Calculated properties

Task: estimate the r²SCAN+rVV10 result for Fe5Ni6Ge in C2/m (remark: another spin order may be lower).
Answer: net moment 18.09 μB per formula unit